Simulation summary

Calculations on C3H5CuIN3S [P2_1/c] with r2SCAN+rVV10 shifted to the HSE06 gap yield a n(0) of 1.90, a clamped-ion dielectric permittivity ε(∞) of 3.61, a refractive index at 589 nm of 1.96, a static electronic birefringence of 0.233, a birefringence Δn at 589 nm of 0.278 and an Abbe's number of 19.
With r2SCAN+rVV10 shifted to the HSE06 gap, we obtain for SiSF2 [Pnna] a n(0) of 1.67, a clamped-ion dielectric permittivity ε(∞) of 2.79, a refractive index at 589 nm of 1.70, a static electronic birefringence of 0.101, a birefringence Δn at 589 nm of 0.111 and an Abbe's number of 38.
With r2SCAN+rVV10 shifted to the HSE06 gap, we obtain for C8H12MnN10O2 [Cc] a n(0) of 1.65, a clamped-ion dielectric permittivity ε(∞) of 2.73, a refractive index at 589 nm of 1.67, a static electronic birefringence of 0.196, a birefringence Δn at 589 nm of 0.210 and an Abbe's number of 43.
Calculations on CdCo4O8 [C2/m] with r2SCAN+U shifted to the HSE06 gap yield a n(0) of 2.47, a clamped-ion dielectric permittivity ε(∞) of 6.09, a refractive index at 589 nm of 2.71, a static electronic birefringence of 0.403, a birefringence Δn at 589 nm of 0.561 and an absorption threshold for vertical transitions at α = 1 μm⁻¹ of 2.47 eV.
With r2SCAN shifted to the HSE06 gap, we obtain for SrRu2O6 [P6_3/mcm] a n(0) of 2.51, a clamped-ion dielectric permittivity ε(∞) of 6.28, a refractive index at 589 nm of 2.87, a static electronic birefringence of 0.448, a birefringence Δn at 589 nm of 0.672 and an absorption threshold for vertical transitions at α = 1 μm⁻¹ of 2.47 eV.
Calculations on PbGeTe2 [R-3m] with r2SCAN shifted to the HSE06 gap with spin–orbit coupling yield a n(0) of 7.02, a clamped-ion dielectric permittivity ε(∞) of 49.3, a refractive index at 589 nm of 4.07, a static electronic birefringence of 0.564, a birefringence Δn at 589 nm of 0.001 and an absorption threshold for vertical transitions at α = 1 μm⁻¹ of 0.33 eV.
Calculations on RaPb3F8 [I4/mmm] with r2SCAN shifted to the HSE06 gap with spin–orbit coupling yield a n(0) of 1.76, a clamped-ion dielectric permittivity ε(∞) of 3.08, a refractive index at 589 nm of 1.79, a static electronic birefringence of 0.000, a birefringence Δn at 589 nm of 0.000 and an Abbe's number of 34.
With r2SCAN+rVV10 shifted to the HSE06 gap, we obtain for LaHBr2 [P6_3/mmc] a n(0) of 2.03, a clamped-ion dielectric permittivity ε(∞) of 4.12, a refractive index at 589 nm of 2.09, a static electronic birefringence of 0.080, a birefringence Δn at 589 nm of 0.092 and an Abbe's number of 25.
Calculations on Cs3Sc3ZrS8 [R-3m] with r2SCAN+rVV10 shifted to the HSE06 gap yield a n(0) of 2.32, a clamped-ion dielectric permittivity ε(∞) of 5.40, a refractive index at 589 nm of 2.50, a static electronic birefringence of 0.146, a birefringence Δn at 589 nm of 0.219 and an absorption threshold for vertical transitions at α = 1 μm⁻¹ of 2.72 eV.
Calculations on Cr-jarosite KCr3(SO4)2(OH)6 with r2SCAN+U shifted to the HSE06 gap yield a n(0) of 1.71, a clamped-ion dielectric permittivity ε(∞) of 2.92, a refractive index at 589 nm of 1.73, a static electronic birefringence of 0.024, a birefringence Δn at 589 nm of 0.027 and an Abbe's number of 50.
Calculations on PtCrSnO6 [P4_2nm] with r2SCAN shifted to the HSE06 gap yield a n(0) of 3.04, a clamped-ion dielectric permittivity ε(∞) of 9.21, a refractive index at 589 nm of 1.06, a static electronic birefringence of 0.075, a birefringence Δn at 589 nm of 0.963 and an absorption threshold for vertical transitions at α = 1 μm⁻¹ of 1.64 eV.
Calculations on AgCuHg2F8 [P-1] with r2SCAN shifted to the HSE06 gap yield a n(0) of 1.79, a clamped-ion dielectric permittivity ε(∞) of 3.21, a refractive index at 589 nm of 1.88, a static electronic birefringence of 0.206, a birefringence Δn at 589 nm of 0.323 and an Abbe's number of 7.8.
With r2SCAN+rVV10 shifted to the HSE06 gap, we obtain for Ba8As5F [I-4] a n(0) of 2.84, a clamped-ion dielectric permittivity ε(∞) of 8.09, a refractive index at 589 nm of 3.61, a static electronic birefringence of 0.137, a birefringence Δn at 589 nm of 0.019 and an absorption threshold for vertical transitions at α = 1 μm⁻¹ of 1.58 eV.
With r2SCAN+rVV10 shifted to the HSE06 gap, we obtain for PrSI [R-3m] a n(0) of 2.24, a clamped-ion dielectric permittivity ε(∞) of 5.02, a refractive index at 589 nm of 2.35, a static electronic birefringence of 0.055, a birefringence Δn at 589 nm of 0.067 and an Abbe's number of 16.
Calculations on Cs3Ta2AsS11 [P21/c] with r2SCAN+rVV10 shifted to the HSE06 gap yield a n(0) of 2.31, a clamped-ion dielectric permittivity ε(∞) of 5.34, a refractive index at 589 nm of 2.47, a static electronic birefringence of 0.215, a birefringence Δn at 589 nm of 0.292 and an Abbe's number of 9.5.
Calculations on C9H6S2 [P-1] with r2SCAN+rVV10 shifted to the HSE06 gap yield a n(0) of 2.14, a clamped-ion dielectric permittivity ε(∞) of 4.56, a refractive index at 589 nm of 2.41, a static electronic birefringence of 0.960, a birefringence Δn at 589 nm of 1.409 and an absorption threshold for vertical transitions at α = 1 μm⁻¹ of 2.49 eV.